PBE+D3(BJ) run on TiSn2S6 in C2/m finished: cell volume (Z = 2) = 382.5 Å³
PET-OMat-S (machine-learned potential) run on vacancy-ordered double perovskite Cs2SnCl6 in Fm-3m finished: unit cell volume = 1245 Å³, number of formula units Z = 4
MACE-MPA-0 (machine-learned potential) run on Sc4TiMnNi6 in P-3m1 finished: unit cell volume (12 atoms) = 174.2 Å³
PET-MAD-S 1.6 (machine-learned potential) run on Hf3Sn in Pm-3n finished: unit cell volume = 172.6 Å³, number of formula units Z = 2
r²SCAN run on TiW in Cmm2 finished: unit cell volume = 194.9 Å³, number of formula units Z = 6
r²SCAN+U+rVV10 run on Cu3Mg(OH)6Cl2 in P-3m1 finished: unit cell volume = 190.1 Å³, number of formula units Z = 1
r²SCAN run on Na2ZnGeS4 in Pc finished: cell volume V = 369.1 Å³, number of formula units Z = 2, volume per atom = 23.07 Å³
r²SCAN run on SrCaNCl in R3m finished: unit cell volume (hexagonal axes, Z = 3) = 252.0 Å³
MACE-MPA-0 (machine-learned potential) run on vacancy-ordered double perovskite Rb2PtCl6 in Fm-3m finished: unit cell volume = 1113 Å³, number of atoms in the cell = 36
r²SCAN run on Fe9GaGe2 in I4/mmm finished: cell volume = 291.4 Å³, number of atoms in the cell = 24
r²SCAN run on ZnInAsSe in R3m finished: cell volume V (hexagonal axes) = 310.1 Å³, number of formula units Z = 3
r²SCAN run on Nb3Mo3Co7 in R3m finished: unit cell volume (hexagonal axes, 39 atoms) = 502.8 Å³
GFN1-xTB (tight binding) run on In3P2As in I-4m2 finished: volume of the conventional unit cell = 324.5 Å³, number of formula units Z = 2
GGA-PBEsol run on Ca2AgGaSe4 in I-42m finished: cell volume V (16 atoms) = 465.5 Å³
r²SCAN run on Ti6Hg2PbC3 in P63/mmc finished: cell volume = 360.0 Å³, number of atoms in the cell = 24
PBE+D3(BJ) run on WMoSSe3 in Cm finished: unit-cell volume (12 atoms) = 229.2 Å³